Computed values

Task: estimate the r²SCAN+rVV10 result for a-Si0.65Y0.27Al0.08OxNy (N/(N+O) = 0.2) (remark: a learned potential made the glass).
Answer: average Born effective charge of Al 2.80 e, average Born effective charge of N -2.23 e, average Born effective charge of O -1.93 e, average Born effective charge of Si 3.23 e and average Born effective charge of Y 3.64 e

Task: estimate the r²SCAN+rVV10 result for amorphous Si71B20Al9 oxynitride with 20% N (remark: a learned potential made the glass).
Answer: average Born effective charge of Al 2.70 e, average Born effective charge of B 2.05 e, average Born effective charge of N -1.95 e, average Born effective charge of O -1.67 e and average Born effective charge of Si 3.19 e